First-principles data

1. MgIrP (magnesium iridium phosphide) (space group P2$_1$/c): r2SCAN meta-GGA small-sphere absorption in water over the 400–700 nm range 12 μm²/μm³, small-sphere absorption in water over the 700–1350 nm range 5.3 μm²/μm³
2. GaAs/a-Al$_{0.8}$Y$_{0.2}$O$_{1.5}$ interface: dielectric-dependent PBE0 (remark: a learned potential made the glass; this method failed its lab check) theoretical band gap of the dielectric 6.892 eV